Simulation summary

compound & symmetry & method & result \\
\hline
ZnSnO2 & Imma & PBE+D3(BJ) & volume of the unit cell 269.0 Å³; number of formula units Z 4 \\
PbTl5 & Cmmm & r²SCAN & volume of the unit cell 362.0 Å³; number of atoms in the cell 12; volume per atom 30.17 Å³ \\
BaGaInMg2 & I4mm & PET-MAD-S 1.6 (machine-learned potential) & volume of the unit cell (10 atoms) 278.3 Å³ \\
BiO9Ta3 & P2_1/m & HSE & volume of the unit cell 337.5 Å³; number of formula units Z 2 \\
calcium carbonate & P2_1 & r²SCAN & volume of the unit cell (10 atoms) 118.7 Å³ \\
Ca2CdTe3 & Pnma & r²SCAN & volume of the unit cell (24 atoms) 784.3 Å³ \\
La2Pd2GeAs & P-6m2 & HSE & volume of the unit cell (6 atoms) 136.4 Å³; volume per atom 22.74 Å³ \\
phosphorus monoxide & P-3m1 & r2SCAN+rVV10 & volume of the unit cell (Z = 2) 67.80 Å³ \\
AgGa2O6Zr & Pc & r²SCAN & volume of the unit cell (Z = 8) 916.8 Å³; volume per atom 11.46 Å³ \\
LaN3TaZr & P2_1/m & r²SCAN & volume of the unit cell (12 atoms) 160.2 Å³ \\
CdCl2F2K2 & P4/mmm & r2SCAN+D3(BJ) & volume of the unit cell (7 atoms) 175.7 Å³ \\
CMg3Te & Pm-3m & r²SCAN & volume of the unit cell 89.15 Å³; number of formula units Z 1; volume per atom 17.83 Å³ \\
Cu2TeS & P21 & r²SCAN & volume of the unit cell 165.4 Å³; number of formula units Z 2 \\
IrS2SbZn & Pca2_1 & r2SCAN+rVV10 & volume of the unit cell 372.2 Å³; number of formula units Z 4 \\
PdPt14V & P4/mmm & r²SCAN & volume of the unit cell 241.9 Å³; number of formula units Z 1 \\
Ba2CaRuFe2O9 & P-3m1 & r2SCAN+rVV10 & volume of the unit cell 181.1 Å³; number of formula units Z 1; volume per atom 12.07 Å³ \\
ZnMnInS4 & Imma & r²SCAN & volume of the unit cell 560.3 Å³; number of formula units Z 4 \\
BaO11P2Ta2 & R-3m & r²SCAN & volume of the unit cell (hexagonal axes, 48 atoms) 706.6 Å³; volume per atom 14.72 Å³ \\
NpWO6 & P4/nmm & r2SCAN+U & volume of the unit cell (16 atoms) 381.9 Å³ \\
AsBOV & P4/nmm & GGA-PBEsol & volume of the unit cell (Z = 2) 105.9 Å³ \\
AgCdLaP2 & P3m1 & HSE & volume of the unit cell 112.4 Å³; number of formula units Z 1 \\
GaIn2As2Sb & P3m1 & GGA-PBEsol & volume of the unit cell 170.7 Å³; number of atoms in the cell 6 \\
AsLaS & Pnma & r²SCAN & volume of the unit cell 288.2 Å³; number of formula units Z 4; volume per atom 24.02 Å³ \\
C2CrNb & P4/mmm & r²SCAN & volume of the unit cell 41.65 Å³; number of formula units Z 1 \\
Al3AsN2 & P3m1 & MACE-MPA-0 (machine-learned potential) & volume of the unit cell 83.91 Å³; number of atoms in the cell 6 \\
magnesium orthogermanate & I-42d & rigid-ion Morse (force field) & volume of the unit cell 346.0 Å³; number of atoms in the cell 28; volume per atom 12.36 Å³ \\
F4O4Ti3 & P-4m2 & r2SCAN+rVV10 & volume of the unit cell 124.7 Å³; number of atoms in the cell 11 \\
In2PtSr & Cmcm & PET-OMat-S (machine-learned potential) & volume of the unit cell (Z = 4) 402.7 Å³ \\
FH3MgZn & Amm2 & r²SCAN & volume of the unit cell 118.2 Å³; number of formula units Z 2 \\
Nb2Ta2CN3 & P3m1 & r2SCAN+SOC & volume of the unit cell (8 atoms) 88.22 Å³ \\
hcp copper & - & GGA-PBE & volume of the unit cell (2 atoms) 23.76 Å³; volume per atom 11.88 Å³ \\
B1 titanium(IV) carbide & - & GGA-PBEsol & volume of the unit cell 79.37 Å³; number of formula units Z 4 \\